First-principles data

SrAg₂SnS₄ in No. 23 by MS0 → unit cell volume (Z = 2) 393.9 Å³
Ba2Cu2ThS5 in C2/m by r²SCAN → unit cell volume 480.4 Å³, number of formula units Z 2
molybdenum trichloride (MoCl₃) in No. 52 by r2SCAN+U+rVV10 → unit-cell volume (32 atoms) 788.5 Å³
V6AlSiC4 in P-6m2 by GGA-PBE → conventional cell volume 129.2 Å³, number of formula units Z 1
VMoIrAu in No. 47 by r²SCAN → volume of the conventional unit cell (Z = 1) 59.12 Å³, volume per atom 14.78 Å³
Ce₂Co₂AlAs in No. 99 by GGA-PBE → unit cell volume (6 atoms) 116.6 Å³
CeRh₂Si in No. 63 by r²SCAN → unit cell volume 291.8 Å³, number of formula units Z 4
rhombohedral nickel monosulfide by r2SCAN-L → cell volume V (hexagonal axes, 18 atoms) 249.7 Å³